1. B3ON2F in No. 19: the Bethe-Salpeter equation (on r²SCAN's bands) binding energy of the lowest singlet exciton by the Bethe-Salpeter equation 1.315 eV, height of the lowest singlet exciton above the lowest triplet 162.1 meV, best-polarised oscillator strength of the first bright exciton 21.8 per nm³, total oscillator strength of the first bright exciton 7.26 per nm³, separation of the lowest singlet from the first that isn't dark 0.000 meV, height of the first bright exciton above the lowest singlet 194 meV
2. CsBiSb in No. 69: the Bethe-Salpeter equation (on r²SCAN's bands) binding energy of the lowest singlet exciton by the Bethe-Salpeter equation 0.422 eV, separation of the lowest singlet from the first that isn't dark 257 meV, height of the lowest singlet exciton above the lowest triplet 554.1 meV
3. Ba4YBi2TaO12 in No. 8: the Bethe-Salpeter equation (on r²SCAN's bands) binding energy of the lowest singlet exciton by the Bethe-Salpeter equation 0.445 eV, height of the lowest singlet exciton above the lowest triplet 172.1 meV, best-polarised oscillator strength of the first bright exciton 2.7 per nm³, total oscillator strength of the first bright exciton 0.88 per nm³, separation of the lowest singlet from the first that isn't dark 0.000 meV, separation of the first bright exciton from the lowest singlet 0.000 meV
4. Li2BeCl4 in Pnma: the Bethe-Salpeter equation (on r²SCAN's bands) binding energy of the lowest singlet exciton by the Bethe-Salpeter equation 0.944 eV, height of the first bright exciton above the lowest singlet 65 meV, separation of the lowest singlet from the first that isn't dark 65 meV, total oscillator strength of the first bright exciton 4.92 per nm³, best-polarised oscillator strength of the first bright exciton 14.7 per nm³, height of the lowest singlet exciton above the lowest triplet 244.3 meV